First-principles data

At the DFT-PBEsol level, YZrB4 (P6/mmm) shows a lowest optical phonon frequency at Γ (imaginary shown as negative) of 196.8 cm-1, an average linear CTE at room temperature of 5.293 ppm/K, an in-plane (⊥ c) coefficient of linear thermal expansion at room temperature of 4.546 ppm/K, an α_c at room temperature of 6.785 ppm/K, a Gruneisen gamma at room temperature of 1.278 and a heat capacity C_p at room temperature of 102.30 J/(mol K).

According to PET-OMAD-S (machine-learned potential), CdAlSbTe (R3m) has a lowest optical phonon frequency at Γ (imaginary shown as negative) of 40.53 cm-1, an average linear CTE at room temperature of 4.994 ppm/K, an in-plane (⊥ c) coefficient of linear thermal expansion at room temperature of 3.571 ppm/K, an α_c at room temperature of 7.840 ppm/K, a Gruneisen gamma at room temperature of 0.533 and a heat capacity C_p at room temperature of 94.60 J/(mol K).

At the PET-OMAD-S (machine-learned potential) level, SrCaAuSb (F-43m) shows a lowest optical phonon frequency at Γ (imaginary shown as negative) of 44.83 cm-1, an average linear CTE at room temperature of 23.94 ppm/K, a Gruneisen gamma at room temperature of 2.171, a heat capacity C_p at room temperature of 102.20 J/(mol K) and a S(298.15 K) of 196.52 J/(mol K).

At the DFT-PBEsol level, BaAs (C2/m) shows a lowest optical phonon frequency at Γ (imaginary shown as negative) of 66.26 cm-1, an average linear CTE at room temperature of 17.19 ppm/K, a Gruneisen gamma at room temperature of 1.488, a heat capacity C_p at room temperature of 50.06 J/(mol K) and a S(298.15 K) of 90.92 J/(mol K).

According to PET-OMAD-S (machine-learned potential), HfTeH2 (R3m) has a lowest optical phonon frequency at Γ (imaginary shown as negative) of 148.1 cm-1, an average linear CTE at room temperature of 9.791 ppm/K, an in-plane (⊥ c) coefficient of linear thermal expansion at room temperature of 2.988 ppm/K, an α_c at room temperature of 23.40 ppm/K, a Gruneisen gamma at room temperature of 1.502 and a heat capacity C_p at room temperature of 59.92 J/(mol K).

At the DFT-PBEsol level, Zr2Sn (I4/mmm) shows a lowest optical phonon frequency at Γ (imaginary shown as negative) of 158.4 cm-1, an average linear CTE at room temperature of 8.541 ppm/K, a Gruneisen gamma at room temperature of 1.510, a heat capacity C_p at room temperature of 74.28 J/(mol K) and a S(298.15 K) of 108.93 J/(mol K).

At the PET-OMAD-S (machine-learned potential) level, Ca4SiGe (R-3m) shows a lowest optical phonon frequency at Γ (imaginary shown as negative) of 91.91 cm-1, an average linear CTE at room temperature of 28.11 ppm/K, a Gruneisen gamma at room temperature of 2.458, a heat capacity C_p at room temperature of 151.38 J/(mol K) and a S(298.15 K) of 209.16 J/(mol K).

According to DFT-r2SCAN, PdAl2 (Fm-3m) has a lowest optical phonon frequency at Γ (imaginary shown as negative) of 242.6 cm-1, an average linear CTE at room temperature of 9.525 ppm/K, a Gruneisen gamma at room temperature of 1.555, a heat capacity C_p at room temperature of 69.96 J/(mol K) and a S(298.15 K) of 85.59 J/(mol K).

At the PET-OMAD-S (machine-learned potential) level, InAl3As4 (Pm) shows a lowest optical phonon frequency at Γ (imaginary shown as negative) of 43.98 cm-1, an average linear CTE at room temperature of 5.179 ppm/K, a Gruneisen gamma at room temperature of 0.634, a heat capacity C_p at room temperature of 181.44 J/(mol K) and a S(298.15 K) of 246.48 J/(mol K).

At the PET-OMAD-S (machine-learned potential) level, Ti3N4 (C2/m) shows a lowest optical phonon frequency at Γ (imaginary shown as negative) of 163.9 cm-1, an average linear CTE at room temperature of 8.836 ppm/K, a Gruneisen gamma at room temperature of 1.966, a heat capacity C_p at room temperature of 126.42 J/(mol K) and a S(298.15 K) of 102.90 J/(mol K).

At the PET-OMAD-S (machine-learned potential) level, Ga2Al2N3As (Cmm2) shows a lowest optical phonon frequency at Γ (imaginary shown as negative) of 128.0 cm-1, an average linear CTE at room temperature of 4.883 ppm/K, a Gruneisen gamma at room temperature of 0.865, a heat capacity C_p at room temperature of 154.08 J/(mol K) and a S(298.15 K) of 149.84 J/(mol K).

According to DFT-r2SCAN, ZrGe2O6 (P-31m) has a lowest optical phonon frequency at Γ (imaginary shown as negative) of 195.8 cm-1, an average linear CTE at room temperature of 4.399 ppm/K, a Gruneisen gamma at room temperature of 1.095, a heat capacity C_p at room temperature of 160.65 J/(mol K) and a S(298.15 K) of 134.28 J/(mol K).